Computed values

| compound | symmetry | theory | result |
|---|---|---|---|
| monoclinic HfS₂Se₂Sn | Pm | PBE+D3(BJ) | cell volume V 143.4 Å³; number of formula units Z 1 |
| tetragonal HfSbY | I4/mmm | HSE06 | unit cell volume 299.1 Å³; number of formula units Z 4; volume per atom 24.93 Å³ |
| orthorhombic perovskite NaO₃Os | - | GGA-PBEsol | unit cell volume 214.8 Å³; number of formula units Z 4 |
| tetragonal CeCoIn₅ | P4/mmm | vdW-DF3-opt2 | volume of the unit cell 158.1 Å³; number of formula units Z 1 |
| tetragonal BBe₂N₄P | I4̄ | r²SCAN | unit-cell volume 115.5 Å³; number of atoms in the cell 16; volume per atom 7.220 Å³ |
| monoclinic BrFr₂I₃Tl₂ | Pm | GGA-PBEsol | volume of the unit cell 377.0 Å³; number of formula units Z 1 |
| TaCoCuAl | Pmm2 | optB86b-vdW | unit-cell volume 54.59 Å³; number of formula units Z 1; volume per atom 13.65 Å³ |
| K5H4F | Immm | GGA-PBEsol | unit-cell volume 422.3 Å³; number of formula units Z 2 |
| tetragonal BaGa₂O₆Zr | P4/mmm | GGA-PBEsol | unit cell volume 112.5 Å³; number of atoms in the cell 10; volume per atom 11.25 Å³ |
| Na3CuSn2S6 | P63 | r²SCAN | unit cell volume 502.8 Å³; number of formula units Z 2 |
| monoclinic MoO₄S₄W₃ | Pm | rVV10 | conventional cell volume 181.1 Å³; number of formula units Z 1 |
| monoclinic AuCaGaMgZn | C2 | PET-MAD-S 1.6 (machine-learned potential) | unit cell volume 207.0 Å³; number of atoms in the cell 10 |